Simulation summary

WICl3 (C2/c) by r²SCAN+U+rVV10 -> E above hull 117 meV atom⁻¹, crystallographic density Dx 4.87 g/cc
Ba10YBi9O30 (P-1) by r2SCAN -> E above hull 0.0 meV atom⁻¹, cohesive energy per atom 4.74 eV per atom, crystallographic density Dx 7.73 g/cc, DFT+SOC formation energy -2.043 eV per atom